Computed values

At the DFT (LDA) level, rhombohedral NaAs₃ [R3̄m] shows a unit-cell volume (hexagonal axes, Z = 3) of 377.9 Å³. According to PET-OMAD-S (machine-learned potential), double perovskite ScNaCs₂F₆ has a unit-cell volume of 680.2 Å³, a number of atoms in the cell of 40 and a volume per atom of 17.01 Å³. According to r2SCAN+rVV10, Sc2TaS5 [P63/mmc] has a unit-cell volume (Z = 2) of 332.6 Å³. According to DFT-r2SCAN, L12-ordered PtFe₃ has a unit-cell volume of 52.43 Å³, a number of formula units Z of 1 and a volume per atom of 13.11 Å³. At the DFT-r2SCAN level, Mn5FeC3 [P21] shows a unit-cell volume (18 atoms) of 185.2 Å³ and a volume per atom of 10.29 Å³. At the SevenNet-0 (machine-learned potential) level, tetragonal Cd₂Sn₂Se₃Te [P4/mmm] shows a unit-cell volume of 215.0 Å³ and a number of atoms in the cell of 8. According to PET-OMat-S (machine-learned potential), cubic AlCo₄Si₃ [Im3̄m] has a unit-cell volume (Z = 2) of 175.1 Å³. At the r2SCAN+D3(BJ) level, Zr3TiTe8 [R-3m] shows a unit-cell volume (hexagonal axes) of 1116 Å³ and a number of formula units Z of 3. According to DFT-r2SCAN, hexagonal ReTa₃S₆ [P6₃22] has a unit-cell volume (Z = 2) of 345.4 Å³ and a volume per atom of 17.27 Å³. At the DFT-HSE06 level, orthorhombic Hg₂BaO₂Cl₂ [Cmmm] shows a unit-cell volume (14 atoms) of 333.5 Å³. At the DFT-PBEsol level, BaYZn2Ge2 [P-3m1] shows a unit-cell volume (6 atoms) of 137.1 Å³. According to r2SCAN+rVV10, hexagonal Cu₂Ba₂SbP [P6̄m2] has a unit-cell volume of 155.8 Å³, a number of atoms in the cell of 6 and a volume per atom of 25.96 Å³. According to DFT-r2SCAN, trigonal CdKAs₃O₆ [P3] has a unit-cell volume (11 atoms) of 189.2 Å³. According to SevenNet-l3i5 (machine-learned potential), orthorhombic Cu₃La₂Si [Pmm2] has a unit-cell volume (6 atoms) of 126.9 Å³. According to MEAM (force field), monoclinic CuAg₄ [C2/c] has a unit-cell volume of 316.5 Å³, a number of formula units Z of 4 and a volume per atom of 15.83 Å³. According to DFT-r2SCAN, hexagonal Nb₂Ta₃NiN₆ [P6̄m2] has a unit-cell volume (Z = 1) of 133.4 Å³.